{"compound": "Tl3Tb2HoSe6", "space_group": "C2/m, No. 12", "method": "r²SCAN+rVV10", "occupied Se 4p band centre relative to the VBM [eV]": -2.72}
{"compound": "K2Sb2Te3S", "space_group": "P1", "method": "r²SCAN+rVV10", "occupied Te 5s band centre relative to the VBM [eV]": -10.32, "electron occupation of the 5p subshell per tellurium atom": 4.6, "occupied Te 5p band centre relative to the VBM [eV]": -1.67, "electron occupation of the 3p subshell per sulfur atom": 4.8, "occupied S 3p band centre relative to the VBM [eV]": -2.24}
{"compound": "Bi2Hg3S2Cl8", "space_group": "C2/m, No. 12", "method": "r²SCAN+rVV10", "occupied S 3p band centre relative to the VBM [eV]": -2.10, "electron occupation of the 3p subshell per chlorine atom": 5.5, "occupied Cl 3p band centre relative to the VBM [eV]": -1.62}
{"compound": "K2BaThSe4", "space_group": "P2/m, No. 10", "method": "r²SCAN+rVV10", "occupied Th 5f band centre relative to the VBM [eV]": -0.81, "electron occupation of the 4p subshell per selenium atom": 5.0, "occupied Se 4p band centre relative to the VBM [eV]": -1.17}
{"compound": "Cu2ZrTeSeS", "space_group": "C2/m, No. 12", "method": "r2SCAN", "occupied Te 5p band centre relative to the VBM [eV]": -3.65, "electron occupation of the 4p subshell per selenium atom": 4.6, "occupied Se 4p band centre relative to the VBM [eV]": -3.75, "electron occupation of the 3p subshell per sulfur atom": 4.7, "occupied S 3p band centre relative to the VBM [eV]": -4.09}
{"compound": "Cs4InCl5", "space_group": "I4, No. 79", "method": "r²SCAN+rVV10", "occupied Cl 3p band centre relative to the VBM [eV]": -2.03}
{"compound": "CsInGa2Cl8", "space_group": "P-3, No. 147", "method": "r²SCAN+rVV10", "occupied Ga 4s band centre relative to the VBM [eV]": -8.64, "electron occupation of the 4p subshell per gallium atom": 1.5, "electron occupation of the 3p subshell per chlorine atom": 5.4, "occupied Cl 3p band centre relative to the VBM [eV]": -2.44}
{"compound": "Cs4PdP2Se8", "space_group": "P21/c", "method": "r²SCAN+rVV10", "occupied Se 4p band centre relative to the VBM [eV]": -2.05}